Simulation summary

r²SCAN+rVV10 predicts that C10H10Na2O8S2 in No. 14 has an elastic constant C44 of 23.0 GPa, an elastic constant C55 of 7.0 GPa, an elastic constant C66 of 6.0 GPa, an elastic constant C15 of -5.5 GPa, an elastic constant C25 of -5.4 GPa and an elastic constant C35 of -4.7 GPa.

DFT-r2SCAN predicts that MnRu3V4 in No. 123 has an elastic constant C11 of 318 GPa, an elastic constant C12 of 114 GPa, an elastic constant C13 of 117 GPa, an elastic constant C33 of 335 GPa, an elastic constant C44 of 98.3 GPa and an elastic constant C66 of 101 GPa.

DFT-r2SCAN predicts that NbTe4Zr4 in No. 87 has an elastic constant C16 of -7.5 GPa.

DFT-r2SCAN gives CuZnZr in No. 189 an elastic constant C11 of 201 GPa, an elastic constant C12 of 76.8 GPa, an elastic constant C13 of 112 GPa, an elastic constant C33 of 166 GPa and an elastic constant C44 of 85.6 GPa.